Computed values

C10H10Br4N2Zn [P21/c] by r²SCAN+D3(BJ) => unit cell volume 1462 Å³, number of formula units Z 4
SnTl4Se3S [P-1] by r²SCAN+rVV10 => volume of the conventional unit cell 549.9 Å³, number of formula units Z 2
BiTeF [P63mc] by PET-MAD-S 1.6 (machine-learned potential) => cell volume 167.9 Å³, number of formula units Z 2
Pd2MgCa6 [Immm] by r2SCAN meta-GGA => volume of the unit cell 1103 Å³, number of atoms in the cell 36
MgBaPF [P4/nmm] by rev-vdW-DF2 => volume of the unit cell 180.9 Å³, number of atoms in the cell 8
TiTa2Nb2N5 [C2/m] by DFT (PBE) => cell volume 212.3 Å³, number of atoms in the cell 20
CoBiO2S [Pmm2] by rev-vdW-DF2 (remark: not the ground state) => volume of the unit cell (Z = 1) 74.39 Å³
ZnSnS2 [P-6m2] by rev-vdW-DF2 => conventional cell volume 220.5 Å³, number of formula units Z 2
Al4CuPtRu2 [C222] by HSE12s => volume of the conventional unit cell (16 atoms) 216.3 Å³
BeMnO3 [Fddd] by r²SCAN+U => unit cell volume (80 atoms) 676.8 Å³
Ti5Zn2O12 [P63mc] by HSE06 hybrid DFT => unit cell volume 834.5 Å³, number of atoms in the cell 76, volume per atom 10.98 Å³
Ba2Bi2NiTe2O12 [R-3] by HSE06 hybrid DFT => unit cell volume (hexagonal axes) 774.8 Å³, number of atoms in the cell 57, volume per atom 13.59 Å³
TaTi2CN2 [P63/mmc] by r2SCAN meta-GGA => cell volume V (12 atoms) 120.6 Å³, volume per atom 10.05 Å³
VGe2Sb [R3m] by revTPSS => volume of the unit cell (hexagonal axes, 12 atoms) 230.1 Å³
BiTlSSe [C2/m] by DFT (PBE) => cell volume V (16 atoms) 465.9 Å³, volume per atom 29.12 Å³
SrGeH6 [R-3m] by HSE06 hybrid DFT => unit cell volume (hexagonal axes, 24 atoms) 248.4 Å³
Te2P2S [C2/m] by rVV10 => volume of the conventional unit cell (Z = 2) 244.5 Å³
NbW2Ta [F-43m] by DFT-LDA => unit cell volume 257.1 Å³, number of formula units Z 4
Ni5PdCo [R3m] by DFT (PBEsol) => cell volume V (hexagonal axes, 21 atoms) 233.5 Å³
MoWN2 [R3] by DFT (PBEsol) => volume of the conventional unit cell (hexagonal axes) 354.8 Å³, number of formula units Z 9
Zn3Sr4Si [Pmm2] by r2SCAN meta-GGA => unit cell volume 245.1 Å³, number of formula units Z 1
AlLiO2 [P41212] by DFT (PBEsol) => conventional cell volume 167.3 Å³, number of formula units Z 4
Rb2TeS2 [Cmc21] by r²SCAN+rVV10 => conventional cell volume 633.6 Å³, number of atoms in the cell 20
ZnTi5 [P-6m2] by r²SCAN+SOC => cell volume 101.7 Å³, number of atoms in the cell 6, volume per atom 16.94 Å³